First-principles data

compound; space group; functional; remark; result
w-boron arsenide; -; DFT-r2SCAN; -; "unit-cell volume 54.78 Å³; number of formula units Z 2; volume per atom 13.70 Å³"
V4Y3GdO16; C222; r²SCAN+U; -; "conventional cell volume 644.6 Å³; number of formula units Z 2"
PbMg2Si; P63/mmc; MACE-MPA-0 (machine-learned potential); -; "cell volume 205.8 Å³; number of atoms in the cell 8"
TiSiP2; Pm; BEEF-vdW; -; cell volume (4 atoms) 60.24 Å³
C9H20Cl2O4Ti; P-1; r²SCAN+rVV10; -; "unit cell volume 668.2 Å³; number of atoms in the cell 72"
Co2FeNb3Ti6; Cmmm; PET-OMat-S (machine-learned potential); -; "conventional cell volume (24 atoms) 369.1 Å³; volume per atom 15.38 Å³"
Heusler InAg2Sc; -; r²SCAN-L; -; "conventional cell volume 310.7 Å³; number of atoms in the cell 16; volume per atom 19.42 Å³"
NiNb4Zr4; C2/m; DFT-r2SCAN; -; "volume of the conventional unit cell 700.2 Å³; number of atoms in the cell 36"
TiUO4; P2/c; DFT-r2SCAN; -; "unit cell volume 145.6 Å³; number of atoms in the cell 12"
FeMo3Hf2; R-3m; DFT-PBEsol; -; "unit cell volume (hexagonal axes) 297.2 Å³; number of formula units Z 3"
CaGeO3 perovskite; Pnma; MACE-MPA-0 (machine-learned potential); -; "volume of the unit cell 215.5 Å³; number of formula units Z 4"
InSe2; P-3m1; DFT (LDA); -; volume of the conventional unit cell (3 atoms) 67.88 Å³
Cu3SbSe4; I-42m; MS2; -; "conventional cell volume 358.4 Å³; number of atoms in the cell 16"
CdMg4S5; I-4m2; DFT-r2SCAN; -; "unit cell volume 462.5 Å³; number of formula units Z 2; volume per atom 23.13 Å³"
shandite-type In2Ni3Se2; -; DFT-PBEsol; -; "unit cell volume (hexagonal axes, 21 atoms) 348.9 Å³; volume per atom 16.62 Å³"
potassium hexaiodorhenate(IV); Fm-3m; r²SCAN+rVV10; -; "cell volume V 1401 Å³; number of atoms in the cell 36"
GaCsS2-mC16; -; r²SCAN+rVV10; -; "unit-cell volume (16 atoms) 482.6 Å³; volume per atom 30.16 Å³"
Hf2CoP; P21/m; DFT-r2SCAN; -; "unit-cell volume 128.2 Å³; number of formula units Z 2"
SnZnRhRu; F-43m; DFT-HSE06; -; "cell volume V (16 atoms) 236.3 Å³; volume per atom 14.77 Å³"
B19 PtMo; -; HISS; -; "unit cell volume 59.03 Å³; number of formula units Z 2"
Li2S; Fm-3m; DFT (LDA); -; "unit cell volume 173.0 Å³; number of formula units Z 4"
FeCo2Pt6; P-31m; DFT-r2SCAN; -; "unit-cell volume 128.4 Å³; number of formula units Z 1"
Zn2HgTe2S; Cmc21; r²SCAN+rVV10; -; "unit cell volume 646.8 Å³; number of formula units Z 4"
LaPdInGa; Cmmm; vdW-DF; doubtful: it relaxed to a cell whose proportions differ from the given one's by over 8%; unit cell volume (Z = 4) 397.7 Å³
BeFe2As2; P21/m; DFT-r2SCAN; -; "unit-cell volume 160.6 Å³; number of formula units Z 2"
Y5Ga2Sb2; Cmce; DFT-r2SCAN; -; unit-cell volume (Z = 4) 966.2 Å³
Zn3MgTe4; R3m; r²SCAN+rVV10; -; "volume of the unit cell (hexagonal axes) 704.7 Å³; number of formula units Z 3"
K4Mo2O6S2·3H2O; C2/c; DFT-r2SCAN; -; "cell volume V 1504 Å³; number of formula units Z 4; volume per atom 16.35 Å³"
Co8FeSe4S4; I4/mmm; PET-OMat-S (machine-learned potential); -; "unit cell volume (34 atoms) 513.8 Å³; volume per atom 15.11 Å³"
metaarsenous acid; Pna21; r²SCAN+rVV10; -; "volume of the unit cell 197.3 Å³; number of formula units Z 4"
Cd3Ti5; Cmmm; PET-MAD-S 1.6 (machine-learned potential); -; "volume of the unit cell 289.0 Å³; number of formula units Z 2"
Y8O8STe3; P4/mmm; DFT-PBEsol; -; "volume of the unit cell 361.6 Å³; number of formula units Z 1; volume per atom 18.08 Å³"